DFT results

Calculations on La2Au5Zn5 [Pmmm, No. 47] with r²SCAN yield a reflectance (450 nm) of 50 %, a reflectance (550 nm) of 66 %, a reflectance (633 nm) of 67 % and a reflectance (650 nm) of 67 %.
With r²SCAN, we obtain for Pa2AgAl3 [P63/mmc] a states at the Fermi level of 0.80 per eV per atom.
Calculations on In2Ga2P3Sb [Cm, No. 8] (+1.5% (010) biaxial strain) with MACE-MPA-0 (machine-learned potential) yield an energy relative to the unstrained cell of 3.739 meV/atom and a mean in-plane stress, positive in tension of 1.519 GPa.
Calculations on NaMgNpBr6 [P-31c] with r²SCAN+rVV10 yield an energy above hull of 55 meV/atom, a cohesive energy of 3.64 eV/atom, a density of 4.57 g/cm³ and a formation energy with spin-orbit coupling of -1.753 eV/atom.
With r²SCAN, we obtain for Y3Se2S [Immm, No. 71] a states at the Fermi level of 0.45 per eV per atom.
Calculations on Nb2RhIrSn2 [Pm] with HSE06 yield a calculated least direct gap of 1.27 eV, a calculated band gap with spin-orbit coupling of 1.22 eV and a calculated least direct gap with spin-orbit coupling of 1.25 eV.
Calculations on electrons in C7H9N2NaO6 [P-1, No. 2] with r²SCAN + spin-orbit coupling (remark: The undoped crystal's own electrons and holes change the coefficient by 10 μV/K or more up to 10¹⁹ per cm³ at 900 K, and the second set's often at heavier doping and lower temperature too. Those values hang on the gap, and on giving electrons and holes the same relaxation time. r2SCAN usually makes a gap too narrow. HSE06 gives these bands a gap of 2.17 eV; The electrons are so heavy that they may hop rather than move in bands, which the calculation assumes) yield a Seebeck coefficient at 300 K (doping 1e+18 per cm³) of -757 μV/K, a Seebeck coefficient at 300 K (doping 1e+19 per cm³) of -558 μV/K, a Seebeck coefficient at 300 K (doping 1e+20 per cm³) of -359 μV/K and a Seebeck coefficient at 300 K (doping 1e+21 per cm³) of -145 μV/K.
Calculations on ScHf4N5 [R-3m, No. 166] with r²SCAN yield a bulk modulus of 267 GPa.
Calculations on Ca4GeBi [C2/c, No. 15] with r²SCAN yield a Curie Weiss temperature of 15 K.
With r²SCAN, we obtain for the CaCo2Ga3 (001) surface [Cmcm, No. 63] (2 Co termination above CaGa3) a work function of 3.65 eV.
Calculations on Ba2SrPbPt2O6 [Cm, No. 8] (+1.6% (010) biaxial strain) with GGA-PBEsol yield a lowest optical phonon at the zone centre (negative if imaginary) of 31.78 cm⁻¹.
Calculations on CsRbKBi [F-43m] with r²SCAN (remark: doubtful) yield a hole mass (harmonic mean over directions) of 0.818 m_e.